crystal; symmetry; method; electronic heat capacity coefficient calculated with r2SCAN, after any correction for spin-orbit interaction [mJ/(mol K²)]
Li3Sc5Se8; R-3m, #166; r2SCAN with the coupling to phonons; 13.31